Calculated properties

Q: What does DFT (r2SCAN) give for CsNpPuO6 (C2/m)?
A: The me* is 3.10 m_e.

Task: estimate the M06-SX result for beryllium selenide (P-3m1).
Answer: me* 0.44 m_e

Task: estimate the r2SCAN+rVV10 result for (H3O)Cl (R3m).
Answer: me* 0.43 m_e

Q: What does r2SCAN+rVV10 give for K2CaThS4 (P2/m)?
A: The me* is 0.85 m_e.

Task: estimate the DFT (r2SCAN) result for Ba2AlUS6 (Fm-3m).
Answer: me* 2.10 m_e

Task: estimate the DFT (r2SCAN) result for Ba8Bi4Zr3O24 (I4/mmm).
Answer: me* 0.56 m_e

Q: What does r2SCAN+rVV10 give for PdPtGe2S6 (Cm)?
A: The me* is 0.54 m_e.

Task: estimate the r2SCAN+rVV10 result for Rb4CeTb3S8 (R-3m).
Answer: me* 0.64 m_e

Q: What does DFT (r2SCAN) give for SiGeC2 (P3m1) (at 8 GPa)?
A: The me* is 0.38 m_e.

Q: What does DFT (r2SCAN) give for CsYP2O7 (P21/c)?
A: The me* is 0.52 m_e.

Task: estimate the r2SCAN+rVV10 result for K2HgGeBr6 (R3).
Answer: me* 0.31 m_e

Q: What does DFT (r2SCAN) give for Cs4I3F (Pm-3m)?
A: The me* is 0.40 m_e.